## K2PdSe10 [Pbam]
PBEsol results
unit cell volume (Z = 4): 1464 Å³

## Y2GaGe2 [C2/m]
HSEsol results
cell volume V: 208.4 Å³
number of formula units Z: 2

## Cs2NaLi2Br5 [C2/m, no. 12]
PET-OMat-S (machine-learned potential) results
volume of the conventional unit cell: 679.1 Å³
number of atoms in the cell: 20

## LiCa3 [Pm-3m]
PBE results
cell volume V (Z = 1): 150.3 Å³
volume per atom: 37.57 Å³

## Ti3Co3BeSi2 [P-62m]
PBE results
cell volume V (Z = 1): 112.1 Å³

## D022 NbAl3
PBE results
unit cell volume (8 atoms): 128.6 Å³
volume per atom: 16.08 Å³

## CePtGa2 [Cmcm]
PET-OMat-S (machine-learned potential) results
volume of the unit cell (Z = 4): 309.3 Å³

## La2ScInO6 [P2_1/c, no. 14]
PBEsol results
volume of the conventional unit cell (20 atoms): 269.7 Å³

## Nd2AlGaO6 [R-3]
MACE-MPA-0 (machine-learned potential) results
cell volume (hexagonal axes): 340.2 Å³
number of atoms in the cell: 30
volume per atom: 11.34 Å³

## InAlP2 [P-4m2, no. 115]
PBE results
volume of the unit cell: 93.61 Å³
number of formula units Z: 1

## Zn3PrBi2 [P-3m1, no. 164]
PBEsol results
volume of the conventional unit cell (6 atoms): 134.5 Å³

## ZrCoP [F-43m, no. 216]
r²SCAN results
volume of the conventional unit cell (Z = 4): 182.9 Å³
volume per atom: 15.24 Å³